crystal & symmetry & case & functional & remark & result \\
\hline
Ba2V3O9(001) slab & P21, no. 4 & O-terminated, with BaO beneath & r2SCAN meta-GGA & - & sphere-integrated magnetisation of the outermost vanadium atoms 0.00 μ_B \\
Nb2Se9 & P-1, no. 2 & vacant niobium site, 2i site at (0.41, 0.4, 0.36), under the growth conditions most favorable for the defect & r2SCAN+rVV10 with HSE06 band edges & further charges may be stable & defect formation enthalpy with the Fermi energy at midgap 1.43 eV \\
LaYPd4 & Cmcm, no. 63 & - & r2SCAN meta-GGA & - & number of electrons in occupied 5d states per La atom 2.2; band center ε_5d − EF of occupied La states -3.05 eV; number of electrons in occupied 4f states per La atom 0.2; band center ε_4f − EF of occupied La states -2.75 eV; number of electrons in occupied 4d states per Y atom 1.8; band center ε_4d − EF of occupied Y states -2.38 eV \\
Rb4SrBr6 & R-3c, no. 167 & - & r2SCAN+rVV10 & - & ΔHf -2.11 eV atom⁻¹ \\